Simulation summary

With DFT-r2SCAN, we obtain for glassy W-B (28 at.% B, balance W) (remark: a learned potential made the glass) a volumetric mass density of 16.757 g/cm3, a mean coordination of 11.907, an average bond distance of 2.684 angstrom and an energy of formation from the elements of 0.129 eV per atom.

Calculations on AuInMoS4 (space group Pc) with r²SCAN+rVV10 yield a ρ_calc of 5.86 g/cm3, an energy above the lowest-energy combination of other phases of 124 meV atom⁻¹ and a crystal binding energy relative to isolated atoms of 4.13 eV per atom.